DFT results

[MACE-MPA-0 (machine-learned potential)] NbRu3O8 (R-3): unit cell volume (hexagonal axes) = 372.6 Å³, number of formula units Z = 3
[MACE-MPA-0 (machine-learned potential)] Mo2Ru3Ni (P-6m2): unit cell volume = 84.52 Å³, number of formula units Z = 1, volume per atom = 14.09 Å³
[r2SCAN] SrHN (I4mm): unit cell volume = 85.89 Å³, number of atoms in the cell = 6
[PET-MAD-S 1.6 (machine-learned potential)] ordered Ge0.75Si0.25 (P3m1): unit cell volume = 88.53 Å³, number of atoms in the cell = 4